Calculated properties

C14 TiZn2 (P63/mmc, No. 194) / r²SCAN / formation energy -0.29 eV/atom
Hf2AgZn6 (P6/mmm, No. 191) / r²SCAN / unscreened plasma energy of free electrons 4.33 eV / least unscreened plasma energy over polarisations 3.47 eV / lowest plasmon 14.63 eV / plasmonic quality −ε1/ε2 at 633 nm 0.02 / sunlight absorbed by an opaque piece 42 % / daylight through a 10 nm film 24 %
ScIn2Br5 (C2/c, No. 15) / r²SCAN+rVV10 / energy above hull 15 meV/atom / cohesive energy 3.45 eV/atom / density 4.59 g/cm³
KMgRuCl6 (P312, No. 149) / r²SCAN+rVV10 / nearest neighbours (Ru–Cl) 2.37 Å / nearest neighbours (Mg–Cl) 2.49 Å / nearest neighbours (K–Cl) 3.08 Å
Ca3Ga2As4 (Pnnm, No. 58), (110) slab, As-terminated, with Ga, Ca and As beneath, from the bulk band edges / r²SCAN / surface ionization energy 4.66 eV
AgZn2AlSe4 (I-42m, No. 121), V_Ag defect / DD-RSH-CAM (remark: further charges may be stable) / transition level above valence band (+1/-1) 0.49 eV / transition level below conduction band (+1/-1) 2.35 eV
Mn3Sn2 (Pnma, No. 62), (102) slab / r²SCAN / surface energy 1.00 J/m2
C11H16NO5P (P21), (001) surface, ending in H over H and 2 C, from the bulk band edges / r²SCAN+rVV10 / surface electron affinity 1.64 eV
Na2HPO3·5H2O (Pmn21, No. 31) / r²SCAN+rVV10 / highest phonon frequency 3608 cm-1 / highest longitudinal phonon frequency at gamma 3604 cm-1 / mean phonon frequency 1030 cm-1 / Debye temperature of the mean phonon frequency 1976 K / widest phonon gap 974 cm-1 / zero point energy 191.6 meV/atom
La4RhPt2 (C2/m, No. 12) / r²SCAN / elastic constant (C11) 57.4 GPa / elastic constant (C12) 37.6 GPa / elastic constant (C13) 30.0 GPa / elastic constant (C22) 84.8 GPa / elastic constant (C23) 41.2 GPa / elastic constant (C33) 76.9 GPa
Ni9CuSi2 (P4/mmm, No. 123), neutral V_Ni defect (site 2 of 4), 48-atom host supercell / PBEsol / mean outward shift of the defect site's first shell of neighbours -0.041 Å / largest shift of a host atom 0.094 Å
4H-SiC, vanadium-on-silicon substitution, 2a site (0, 0, 0), most favorable growth conditions for the defect / r²SCAN with HSE06 band edges / formation energy with Fermi level in mid gap 2.74 eV